Computed values

| Formula | Symmetry | System | Functional | Remark | γ_surf [J/m²] |
|---|---|---|---|---|---|
| vanadium(II) oxide(100) surface | P4/nmm | slab thickness = 12.6 Å | LDA | doubtful: it includes the strain energy of another functional's geometry | 1.31 |
| lithium beryllium phosphate(21-31) surface | R3 | - | r²SCAN | - | 1.06 |
| Pd5Ge3(22-1) surface | C2/c | - | r²SCAN | - | 1.02 |
| YIrO4(10-1) surface | P2_1/c | outermost layer a half layer of O, subsurface a half layer of O and O | r²SCAN | - | 1.66 |
| TlGaSi2O6 | P1 | (010) surface | r²SCAN | - | 1.20 |
| B2 HoAu(100) surface | - | outermost layer a half layer of Au, subsurface Ho | r²SCAN | - | 1.27 |
| ZrTi2V2N5(110) surface | I4/mmm | slab thickness = 8.5 Å | SG4 | doubtful: it includes the strain energy of another functional's geometry | 1.28 |
| MgAg3In3(01-18) surface | R3m | - | r²SCAN | - | 0.58 |
| In8Se(110) surface | I4/mmm | - | r²SCAN | - | 0.28 |
| CuSn4(100) surface | P4/nbm | slab thickness = 12.6 Å | HSEsol+SOC | doubtful: it includes the strain energy of another functional's geometry | 0.67 |
| LiSi3P3(010) surface | Pbam | - | r²SCAN | - | 0.32 |
| HfTiTe4(110) surface | Imma | slab thickness = 11.0 Å | GGA-PBEsol | - | 0.45 |
| BaIr2As2(100) surface | I4/mmm | slab thickness = 4.0 Å | HISS+SOC | doubtful: it includes the strain energy of another functional's geometry | 1.04 |
| Ti3Sn(100) surface | I4/mmm | slab thickness = 8.0 Å | optPBE-vdW | doubtful: it includes the strain energy of another functional's geometry | 1.65 |
| Sn2O(SO4) | P-421c | (101) surface | r²SCAN | - | 0.32 |
| Y2Pt4GaPb | P-3m1 | (10-12) surface | GGA-PBEsol | - | 1.23 |